Calculated properties

[HSE06 hybrid DFT] AlMg₂CuSe₄ (I4̄2m, #121): volume = 24.1 Å³/atom
[r2SCAN+rVV10 with HSE06 band edges] CuAu-ordered AlInAs₂, Sn-on-In substitution, optimal growth conditions for forming the defect: formation energy with Fermi level in mid gap = 0.13 eV